Computed values

Crystal, Symmetry, System, Method, Remark, Result
trigonal Mg2In2SeS4, No. 164, -, r2SCAN+rVV10, -, mean on site force constant (Mg) 75 N/m; mean on site force constant (In) 169 N/m; mean on site force constant (Se) 86 N/m; mean on site force constant (S) 128 N/m
cubic CaF2, No. 225, holes, r2SCAN+SOC, -, highest power factor over relaxation time (300 K) 38 ×10¹⁰ W/(m K² s); highest power factor over relaxation time (600 K) 76 ×10¹⁰ W/(m K² s); highest power factor over relaxation time (900 K) 99 ×10¹⁰ W/(m K² s)
Cr3Sn, P63/mmc, -, PBEsol, -, density of states within about 0.4 eV of the Fermi level 1.177 states/eV per atom
Cu3VTe2Se2, Cmm2, "(021) surface, ending in 3 Cu over Se, from the bulk band edges", r2SCAN, -, surface ionization energy 5.53 eV
triclinic YbMoO4Cl, No. 2, calculated at 600 K, r2SCAN, -, median free path (heat carriers) 9.9 nm; median speed (heat carriers) 2.4 km/s; median lifetime (heat carriers) 3.7 ps
Zr2Ti2AsSb, I4mm, -, r2SCAN+SOC, -, density of states within about 0.2 eV of the Fermi level 0.559 states/eV per atom
tetragonal BaPb2MgO, No. 123, -, HSE06, -, lowest optical phonon at the zone centre (negative if imaginary) -165.8 cm⁻¹
cubic Na8GeAs4, No. 227, As_i center, r2SCAN with HSE06 band edges, -, transition level above valence band (+1/0) 0.57 eV; transition level below conduction band (+1/0) 0.14 eV
orthorhombic BaMgTe2O7, No. 40, calculated at 300 K, r2SCAN, -, cubic forces at classical thermal displacements percent of harmonic 14; four phonon percent of heat carrying phonons scattering 10; tunnelling percent of conductivity 9
Co6Ni2AgAl6, Fmmm, -, r2SCAN, doubtful: it includes the strain energy of another functional's geometry, formation energy -0.31 eV/atom
monoclinic PuB2O6, No. 5, -, r2SCAN+rVV10, -, electron effective mass 18.00 m_e
SnGe5S6, P2/m, -, r2SCAN, -, formation energy -0.18 eV/atom
orthorhombic V3O7, No. 59, calculated at 600 K, r2SCAN+U+rVV10, -, median speed (heat carriers along the worst direction) 1.8 km/s; median lifetime (heat carriers along the worst direction) 2.2 ps
La4AsSe3, I4/mmm, "(101) surface, ending in half a plane of LaSe over LaSe and LaAs", r2SCAN+rVV10, -, work function 2.34 eV
trigonal CsInVBr6, No. 149, -, r2SCAN+U+rVV10, -, field gradient Vzz (Br) -21.0 ×10²¹ V/m²; field gradient's asymmetry (Br) 0.91; quadrupole coupling size (Br) 156 MHz; highest NQR line (Br) 88.3 MHz
triclinic ZnGa2TeS3(001), No. 1, "top layer a half-occupied layer of Ga, then 2 S, from the bulk band edges", r2SCAN, -, surface ionization energy 6.55 eV